Cu-Ag-Zn compound CuAg<sub>6</sub>Zn<sub>5</sub> (Immm, no. 71) by DFT (r2SCAN) → field gradient Vzz (Cu) -0.63 ×10²¹ V/m², field gradient's asymmetry (Cu) 0.04, quadrupole coupling size (Cu) 3.33 MHz, highest NQR line (Cu) 1.66 MHz